At the r2SCAN+rVV10 level, AlIn3O6 (space group R3, #146) shows a unit cell volume (hexagonal axes) of 343.0 Å³, a number of formula units Z of 3 and a volume per atom of 11.43 Å³.
At the r2SCAN level, CaO6RuSrY (space group Pc, #7) shows a unit cell volume (20 atoms) of 264.4 Å³.
At the PBEsol level, InNiRhY (space group Imm2, #44) shows a unit cell volume (Z = 2) of 137.3 Å³ and a volume per atom of 17.16 Å³.
According to vdW-DF, CSSc2 (space group R3m, #160) has a unit cell volume (hexagonal axes, Z = 3) of 191.9 Å³.
According to r2SCAN, GaPdRh2Sc4 (space group R-3m, #166) has a unit cell volume (hexagonal axes) of 419.0 Å³, a number of formula units Z of 3 and a volume per atom of 17.46 Å³.
At the r2SCAN level, NaIO4 (sodium periodate) (space group P2/c, #13) shows a unit cell volume (Z = 2) of 157.0 Å³.
At the WC level, ZnSnCl6 (space group P312) shows a unit cell volume (Z = 1) of 176.4 Å³.
According to PBEsol, O6Sr2TiZr (space group P4/mmm, #123) has a unit cell volume of 129.9 Å³ and a number of atoms in the cell of 10.
At the LDA level, AlIrZn2 (space group I-4m2, #119) shows a unit cell volume (Z = 2) of 105.6 Å³.
According to MACE-MPA-0 (machine-learned potential), Si3Sn (space group P-4m2, #115) has a unit cell volume (4 atoms) of 95.91 Å³ and a volume per atom of 23.98 Å³.
According to r2SCAN, As6Hf2HgLa2Zn (space group Pm, #6) has a unit cell volume of 281.3 Å³ and a number of formula units Z of 1.
According to PET-OMAD-S (machine-learned potential), LaRbSe2 (space group R-3m, #166) has a unit cell volume (hexagonal axes, Z = 3) of 398.0 Å³.